Ba$_4$Ru$_3$O$_{10}$ (No. 64)
functional: HSE
formation energy: -2.0 eV per atom